Calculations on tetragonal AgMgSc₄ in P4/mmm, no. 123 with AM05 yield a cell volume V of 133.9 Å³, a number of atoms in the cell of 6 and a volume per atom of 22.32 Å³.

With DFT-PBEsol, we obtain for tetragonal AlScGe in I4/mmm, no. 139 a cell volume V (12 atoms) of 211.1 Å³ and a volume per atom of 17.59 Å³.